{"formula": "CsCl-type AlIr", "xc": "DFT-PBE", "mean Fermi velocity [10⁵ m/s]": 4.365, "shear modulus (Hill average) [GPa]": 89.33, "Young's modulus (Hill average) [GPa]": 237.2, "elastic constant C11 [GPa]": 301.1, "elastic constant C12 [GPa]": 194.3, "elastic constant C44 [GPa]": 126.0}
{"formula": "hcp Sn", "sg": "P63/mmc", "xc": "DFT-r2SCAN", "remark": "doubtful", "mean Fermi velocity [10⁵ m/s]": 13.07}
{"formula": "Al", "xc": "RPBE", "remark": "doubtful", "mean Fermi velocity [10⁵ m/s]": 14.54}
{"formula": "B2 CoAl", "sg": "Pm-3m", "case": "+2% uniaxial strain along [001], other dimensions held", "xc": "DFT (LDA)", "remark": "doubtful", "mean Fermi velocity [10⁵ m/s]": 2.904}
{"formula": "D022 VAl3", "sg": "I4/mmm", "xc": "DFT-PBE", "mean Fermi velocity [10⁵ m/s]": 2.150}
{"formula": "L12 Ni3Ge", "xc": "DFT-PBEsol", "mean Fermi velocity [10⁵ m/s]": 1.646, "Drude plasma energy (mean over directions) [eV]": 1.777, "resistivity times mean free path, ρλ (mean over directions) [10⁻¹⁶ Ω m²]": 25.42}
{"formula": "tetragonal Al2CuIr", "sg": "#123", "xc": "LDA+SOC", "remark": "doubtful", "mean Fermi velocity [10⁵ m/s]": 6.599}
{"formula": "δ-TiH2", "case": "(001) biaxial strain, ε = +2%", "xc": "DFT-r2SCAN", "remark": "doubtful", "mean Fermi velocity [10⁵ m/s]": 2.397}
{"formula": "trigonal SnAg", "sg": "#164", "xc": "DFT-r2SCAN", "remark": "doubtful", "mean Fermi velocity [10⁵ m/s]": 10.68}
{"formula": "hcp La", "sg": "#194", "case": "(10-10) biaxial strain, ε = -2.25%", "xc": "DFT-PBEsol", "remark": "doubtful", "mean Fermi velocity [10⁵ m/s]": 3.451}
{"formula": "L12 Cu3Pd", "sg": "#221", "case": "(001) in-plane biaxial strain of +1.6%, no out-of-plane cell relaxation", "xc": "WC", "remark": "doubtful", "mean Fermi velocity [10⁵ m/s]": 6.825}
{"formula": "hcp Mg", "sg": "P63/mmc", "xc": "DFT-r2SCAN", "remark": "doubtful", "mean Fermi velocity [10⁵ m/s]": 9.241}
{"formula": "LaIn3", "sg": "Pm-3m", "xc": "DFT (LDA)", "remark": "doubtful", "mean Fermi velocity [10⁵ m/s]": 6.667}
{"formula": "Ni3Si", "sg": "Pm-3m", "xc": "DFT-PBE", "mean Fermi velocity [10⁵ m/s]": 1.609}
{"formula": "hexagonal Al2CuNi", "sg": "#187", "xc": "DFT (LDA)", "remark": "doubtful", "mean Fermi velocity [10⁵ m/s]": 5.860}
{"formula": "nickeline (NiAs)", "sg": "#194", "case": "(0001) in-plane biaxial strain of +2%, no out-of-plane cell relaxation", "xc": "revPBE", "remark": "doubtful", "mean Fermi velocity [10⁵ m/s]": 4.811}
{"formula": "AuCu3-type YSn3", "sg": "Pm-3m", "xc": "DFT-PBEsol", "mean Fermi velocity [10⁵ m/s]": 7.185, "shear modulus (Hill average) [GPa]": 21.13, "Young's modulus (Hill average) [GPa]": 57.21, "elastic constant C11 [GPa]": 79.97, "elastic constant C12 [GPa]": 57.69, "elastic constant C44 [GPa]": 32.39}
{"formula": "tetragonal Ir2AgNi", "sg": "#123", "case": "lattice parameters set to NiAgCu2 values", "xc": "DFT (LDA)", "remark": "doubtful", "mean Fermi velocity [10⁵ m/s]": 3.538}
{"formula": "tetragonal HfH2", "xc": "DFT (LDA)", "remark": "doubtful", "mean Fermi velocity [10⁵ m/s]": 5.012}
{"formula": "tetragonal AgCu2Ni", "sg": "#123", "xc": "DFT (LDA)", "remark": "doubtful", "mean Fermi velocity [10⁵ m/s]": 5.351}
{"formula": "CrB-type CaSi", "sg": "Cmcm", "xc": "DFT (LDA)", "remark": "doubtful", "mean Fermi velocity [10⁵ m/s]": 3.433}
{"formula": "cubic HoAs", "sg": "#225", "case": "(110) in-plane biaxial strain of +3%, no out-of-plane cell relaxation", "xc": "DFT-PBE", "remark": "not the ground state", "mean Fermi velocity [10⁵ m/s]": 0.307, "largest spin moment on one atom [μB]": 3.715}
{"formula": "CsCl-type RuTi", "xc": "DFT-r2SCAN", "remark": "doubtful", "mean Fermi velocity [10⁵ m/s]": 6.700}
{"formula": "L12 Ga3Sc", "xc": "DFT-PBE", "remark": "doubtful", "mean Fermi velocity [10⁵ m/s]": 6.435}